[DFT (r2SCAN)] Y3NiGa3Sn2 (P-62m): electric field gradient (EFG) Vzz at yttrium nuclei = -0.93 ×10²¹ V/m², Y-site field-gradient asymmetry parameter = 0.78, electric field gradient (EFG) Vzz at nickel nuclei = 0.47 ×10²¹ V/m², Ni-site field-gradient asymmetry parameter = 0.00, size of the Ni NMR quadrupolar coupling CQ = 1.83 MHz, highest ν_NQR(Ni) = 0.914 MHz
[DFT (PBEsol)] CaAuAs (P6̄m2): formation enthalpy = -0.84 eV atom⁻¹
[PBEsol+DMFT] Mn₄Rh₃AuSb₄ (P4̄3m): computed band gap = 0.00 eV
[r2SCAN+SOC] ScNbIn (I4mm): density of states N(E) averaged over approximately EF ± 0.2 eV = 0.726 states/eV per atom, ⟨vF⟩ = 2.823 10⁵ m/s
[hybrid DFT (HSE06)] Cs3Mo6O2(PO4)2(P2O7)4 (P-1): maximum absolute site-projected moment within Mo spheres = 1.43 μB, maximum absolute site-projected moment within O spheres = 0.17 μB
[DFT (r2SCAN)] Sr₂CoRh (R3m): formation enthalpy = -0.10 eV atom⁻¹
[r2SCAN+rVV10] BaAu₂SnS₄ (C222₁), at a temperature of 300 K: median heat-carrier speed in the least thermally conductive direction = 0.97 km s⁻¹, median heat-carrier lifetime in the least thermally conductive direction = 23 ps
[r2SCAN+rVV10] C24H30B2N2O2 (P-1): splitting of the top two valence bands = 0.89 eV
[DFT (r2SCAN)] ScMgCd₂ (Fm3̄m): σ_abs/V for a small spherical nanoparticle in water at λ = 400–700 nm = 15 μm²/μm³, σ_abs/V for a small spherical nanoparticle in water at λ = 700–1350 nm = 6.7 μm²/μm³
[HISS] In4AlGaN6 (Pm): computed band gap = 2.08 eV
[hybrid DFT (HSE06)] Fe₂Pd₃Ni₃ (Pmmm), (001)-plane biaxial strain: -1%: magnetization M = 1.32 μB/atom
[DFT (r2SCAN)] Rb6(PF6)F6 (R-3): magnetization = 0.026 T
[DFT (r2SCAN)] Li₂B₂S₇ (C2/c): me* = 0.87 m_0
[DFT (r2SCAN)] Sc₆PdZn₅ (Cmmm): formation enthalpy = -0.49 eV atom⁻¹
[r2SCAN+U] Cr8SnMo7F48 (R-3): bulk modulus K = 30 GPa
[DFT (r2SCAN)] Bi₂Mg₄O₉(011̄1) surface (P3̄c1), outermost layer O, subsurface Mg and O, from the bulk band edges: surface electron affinity (EA) = 4.69 eV